Calculated properties

crystal & space group & system & experiment & method & result \\
\hline
Ag2 Ge1 Pb1 S4 & Pmn2$_{1}$ & - & Ag2 Ge1 Pb1 S4 (orthorhombic, Ama2): band gap = 1.68 eV & HSE06 hybrid DFT & calculated smallest direct band-gap energy E$_{g}$,dir 2.62 eV \\
pyrite-type ruthenium diselenide & - & - & - & PET-OMAD-S (machine-learned potential) & Voigt–Reuss–Hill shear modulus 100.9 GPa; E$_{VRH}$ 245.4 GPa; elastic stiffness c11 314.2 GPa; elastic stiffness c12 58.90 GPa; elastic stiffness c44 86.13 GPa; Poisson's ratio (Voigt–Reuss–Hill average) 0.216 \\
Cu1 I1 K3 O2 & P2$_{1}$/m & - & - & r2SCAN meta-GGA & mass density 2.73 g/cm3; E$_{hull}$ (compound itself excluded from the hull) 116 meV/atom; cohesive energy 3.15 eV/atom \\
BaGa2Si2 & I4/mmm & (103) surface & - & r2SCAN meta-GGA & surface energy per unit area 0.35 J/m2 \\